First-principles data

Crystal; Space group; Theory; Result
Mg1 N4 Re2; P6₃/mmc; r2SCAN, harmonic; "ratio of the lowest phonon gap's upper edge to its lower (1 if there is no gap) by r2SCAN 1.21; zero-point energy by r2SCAN 86.1 meV per atom; vibrational entropy at 298 K by r2SCAN 100.1 J/(mol K)"
In2 N1 Rh6; Fm3̄m; r2SCAN; "energy above hull 10 meV/atom; cohesive energy 4.91 eV/atom; states at Fermi level 0.72 per eV per atom; unenhanced Sommerfeld coefficient 15.30 mJ/(mol K²); density 11.21 g/cm³"
Al6 Ir1 Sr1; P4/mmm; r2SCAN; "energy above hull 42 meV/atom; cohesive energy 4.28 eV/atom; states at Fermi level 0.32 per eV per atom; unenhanced Sommerfeld coefficient 6.08 mJ/(mol K²); density 4.62 g/cm³; formation energy with spin-orbit coupling -0.470 eV/atom"
Mo3 N4 P1; Pnma; PET-MAD, harmonic, on a structure that the potential relaxed and DFT didn't; "ratio of the lowest phonon gap's upper edge to its lower (1 if there is no gap) by a learned potential 1.02; zero-point energy by a learned potential 75.9 meV per atom; vibrational entropy at 298 K by a learned potential 121.6 J/(mol K)"